First-principles data

Crystal & Symmetry & expt. & Theory & Remark & Result \\
\hline
LaIr3B & P-6m2 & - & GGA-PBEsol & - & crystal density 15.83 g/cm3; energy above the convex hull of competing phases 148 meV per atom; DOS at the Fermi level 0.70 per eV per atom \\
NiCoO$_3$ & R3, rhombohedral & - & r²SCAN+U & - & crystal density 6.23 g/cm3; energy above the convex hull of competing phases 74 meV per atom \\
GdSc15O24 & C2 & - & r²SCAN & - & crystal density 4.16 g/cm3; energy above the convex hull of competing phases 13 meV per atom; E$_{coh}$ 7.15 eV atom⁻¹ \\
BaSrCaFeO$_6$ & P4$_2$/mmc, tetragonal & - & r²SCAN & - & crystal density 5.139 g/cm3; mean nearest-neighbor separation 2.081 Å; lattice constant a 5.754 Å; cell length c 8.137 Å \\
lead tellurite (PbTeO$_3$) & P4$_1$, tetragonal & PbTeO3 (cubic): density = 7.39 g/cm³ (directly measured density) & r²SCAN & - & crystal density 7.37 g/cm3; energy above the convex hull of competing phases -10 meV per atom; E$_{coh}$ 3.94 eV atom⁻¹ \\
Bi4SeS3Te2 & Pm & - & r²SCAN+D3(BJ) & - & crystal density 7.155 g/cm3; mean nearest-neighbor separation 2.847 Å; lattice constant a 7.230 Å; b lattice parameter 4.173 Å; cell length c 10.03 Å; conventional unit-cell parameter β 103.9 degrees \\
Ba4Ir6O19 & I23 & - & r²SCAN+rVV10 & - & crystal density 8.04 g/cm3; energy above the convex hull of competing phases 7 meV per atom; E$_{coh}$ 5.35 eV atom⁻¹ \\
Na$_4$WO$_5$ & P$\bar{1}$, triclinic & - & r²SCAN & - & crystal density 4.98 g/cm3; energy above the convex hull of competing phases -131 meV per atom; E$_{coh}$ 4.82 eV atom⁻¹ \\
Ge$_{0.14}$Sb$_{0.24}$Te$_{0.62}$ glass & - & - & r²SCAN+rVV10 & a learned potential made the glass & mass per unit volume 5.723 g/cm3; modulus of elasticity in tension 21.988 GPa; average atomic coordination 2.673; bond length (mean) 2.819 Å; formation energy 0.020 eV atom⁻¹ \\
TiMoAu & P4/nmm, tetragonal & - & r²SCAN & - & crystal density 11.61 g/cm3; mean nearest-neighbor separation 2.716 Å; lattice constant a 3.220 Å; cell length c 9.404 Å; mean distance d$_{avg}$ of the 14 nearest atoms from the Mo site 2.929 Å \\
K$_4$Ba$_8$SbAs$_3$O$_4$ & Pmm2, orthorhombic & - & r²SCAN+rVV10 & - & crystal density 4.76 g/cm3; E$_{coh}$ 3.98 eV atom⁻¹ \\
Se$_{0.6}$As$_{0.2}$Te$_{0.2}$ glass & - & - & r²SCAN+rVV10 & a learned potential made the glass & volumetric mass density 4.73 g/cm3 \\
Ti$_6$IrCu & C2/m, monoclinic & - & r²SCAN & - & crystal density 7.14 g/cm3; energy above the convex hull of competing phases 45 meV per atom; E$_{coh}$ 5.20 eV atom⁻¹; DOS at the Fermi level 0.88 per eV per atom \\
FeGeF4 & Pmn21 & - & r²SCAN+U & - & crystal density 3.92 g/cm3 \\
InZrF$_5$ & P2$_1$/c, monoclinic & - & r²SCAN & - & crystal density 4.71 g/cm3 \\
La$_3$TiO$_6$ & P$\bar{1}$, triclinic & - & r²SCAN+U & - & crystal density 6.34 g/cm3; energy above the convex hull of competing phases 61 meV per atom \\
Zr$_5$Hg$_3$ & P4/mmm, tetragonal & - & r²SCAN & - & crystal density 10.01 g/cm3; energy above the convex hull of competing phases 20 meV per atom; E$_{coh}$ 3.94 eV atom⁻¹; DOS at the Fermi level 0.89 per eV per atom \\
AgHg$_2$InTe$_4$ & I$\bar{4}$2m, tetragonal & - & r²SCAN+rVV10 & - & crystal density 6.91 g/cm3; energy above the convex hull of competing phases 1 meV per atom; E$_{coh}$ 2.41 eV atom⁻¹ \\
amorphous Si52B29P19 oxide & - & - & r²SCAN+rVV10 & a learned potential made the glass & volumetric mass density 2.25 g/cm3 \\
AgAcPH & P4/nmm, tetragonal & - & HSE & - & crystal density 8.047 g/cm3; mean nearest-neighbor separation 2.644 Å; lattice constant a 4.199 Å; cell length c 8.587 Å; mean distance d$_{avg}$ of the 4 nearest atoms from the Ag site 2.709 Å \\
Hf$_2$MoO$_6$ & P$\bar{1}$, triclinic & - & r²SCAN+rVV10 & - & crystal density 9.17 g/cm3; energy above the convex hull of competing phases 115 meV per atom; E$_{coh}$ 7.23 eV atom⁻¹ \\
Nb$_3$WRh$_4$Ni$_8$ & I4/mmm, tetragonal & - & r²SCAN & - & crystal density 10.88 g/cm3; mean nearest-neighbor separation 2.590 Å; lattice constant a 7.378 Å; cell length c 7.539 Å; mean nearest-neighbour (NN) distance of tungsten for a coordination number of 12 2.607 Å; mean nearest-neighbour (NN) distance of niobium for a coordination number of 12 2.634 Å \\
LaSbSe & P4/nmm, tetragonal & - & r²SCAN+rVV10 & - & crystal density 6.75 g/cm3; energy above the convex hull of competing phases -120 meV per atom; E$_{coh}$ 5.02 eV atom⁻¹; DOS at the Fermi level 0.08 per eV per atom \\
Ti$_{0.62}$Si$_{0.2}$Zn$_{0.18}$O$_{1.82}$ glass & - & - & r²SCAN+rVV10 & a learned potential made the glass & mass per unit volume 3.828 g/cm3; modulus of elasticity in tension 103.865 GPa; mean cation coordination number 5.042; bond length (mean) 1.897 Å; formation energy -2.989 eV atom⁻¹ \\
In$_{0.39}$Sn$_{0.39}$Zn$_{0.22}$O$_{1.58}$ glass & - & - & r²SCAN+rVV10 & a learned potential made the glass & volumetric mass density 6.58 g/cm3 \\
ScHf$_3$Zr$_2$CuTe$_2$ & Pnma, orthorhombic & - & r²SCAN+rVV10 & - & crystal density 9.47 g/cm3; energy above the convex hull of competing phases 149 meV per atom; E$_{coh}$ 5.51 eV atom⁻¹; DOS at the Fermi level 0.92 per eV per atom \\
spinel manganese thiochromite & Fd$\bar{3}$m, cubic & - & r²SCAN & - & crystal density 3.70 g/cm3; energy above the convex hull of competing phases -26 meV per atom; E$_{coh}$ 4.25 eV atom⁻¹ \\
tungsten trioxide (WO$_3$) & R3m, rhombohedral & WO3 (P21/c): density = 7.29 g/cm³ (298 K), cohesive energy = 2439.8 kJ/mol (enthalpy of atomisation at 298.15 K) & r²SCAN & - & crystal density 6.89 g/cm3; energy above the convex hull of competing phases 12 meV per atom; E$_{coh}$ 6.42 eV atom⁻¹ \\
ordered Sc$_2$Te$_{0.5}$Se$_{2.5}$ & Fdd2, orthorhombic & - & r²SCAN+rVV10 & - & crystal density 4.70 g/cm3; energy above the convex hull of competing phases 8 meV per atom; E$_{coh}$ 5.17 eV atom⁻¹ \\
ordered In$_{0.5}$Ga$_{0.5}$Bi & Pmm2, orthorhombic & - & GGA-PBEsol & - & crystal density 7.236 g/cm3; mean nearest-neighbor separation 2.792 Å \\
Ni$_4$Pd$_4$Cu & I4/mmm, tetragonal & - & r²SCAN & - & crystal density 10.54 g/cm3; energy above the convex hull of competing phases 38 meV per atom; E$_{coh}$ 4.32 eV atom⁻¹; DOS at the Fermi level 0.86 per eV per atom \\
BiCuVO$_6$ & P1, triclinic & - & r²SCAN+rVV10 & - & crystal density 6.01 g/cm3; energy above the convex hull of competing phases 54 meV per atom; E$_{coh}$ 4.77 eV atom⁻¹ \\